Simulation summary

We ran r²SCAN on CsCl-type AsU and found that its G is 38.5 GPa, its E is 103 GPa, its Poisson's ratio is 0.33, its mass per unit volume is 11.7 g/cm³, its bulk modulus B is 103 GPa and its universal anisotropy index A^U is 1.1. In the lab, AsU (Pm-3m) shows a bulk modulus of 121.6 GPa (8-coordinate, high-pressure phase). In the lab, AsU (NaCl type, Fm-3m) shows a density of 10.81 g/cm³.

When ZnInSb2 [I-42d] is calculated with r²SCAN+rVV10, the G is 6.4 GPa, the E is 18.4 GPa, the Poisson's ratio is 0.44, the mass per unit volume is 5.73 g/cm³, the bulk modulus B is 48.4 GPa and the universal anisotropy index A^U is 2.0.

We ran r²SCAN on Ca3Rh2Cu [P4/mmm] and found that its G is 27.3 GPa, its E is 71.3 GPa, its Poisson's ratio is 0.30, its mass per unit volume is 5.29 g/cm³, its bulk modulus B is 60.9 GPa and its universal anisotropy index A^U is 0.32.

When CaF5Mn [C2/c] is calculated with r²SCAN+U, the G is 26.5 GPa, the E is 71.0 GPa, the Poisson's ratio is 0.34, the mass per unit volume is 3.11 g/cm³, the bulk modulus B is 74.6 GPa and the universal anisotropy index A^U is 5.0.